Simulation summary

At the DFT-r2SCAN level, Hf5Si3N (P63/mcm) shows a N(E_F) with SOC of 0.31 per eV per atom and a SOC-corrected cohesive energy of 6.53 eV per atom.

At the HSE06 + spin-orbit coupling level, electrons in stibioclaudetite (SbAsO3) (P21/c) shows a S at carrier concentration 1e+18 cm⁻³ and T = 300 K of -554 μV K⁻¹, a S at carrier concentration 1e+19 cm⁻³ and T = 300 K of -357 μV K⁻¹, a S at carrier concentration 1e+20 cm⁻³ and T = 300 K of -174 μV K⁻¹ and a S at carrier concentration 1e+21 cm⁻³ and T = 300 K of -52 μV K⁻¹.

At the DFT-r2SCAN level, Bi2 K1 Li4 Tl1 (#123) shows an electron effective mass m_n* (density of states) of 0.27 m0, an effective DOS N_c (T = 300 K) of 3.6e+18 cm^-3, a gap to the next-higher conduction band of 0.20 eV, a hole eff. mass of 0.11 m0, a m_h* (DOS) of 0.44 m0 and an effective density of states in the valence band at 300 K of 7.4e+18 cm^-3.

According to r²SCAN+rVV10, Se10 V4 Zr1 (#164) has a magnetic moment per atom of 0.29 Bohr magnetons per atom.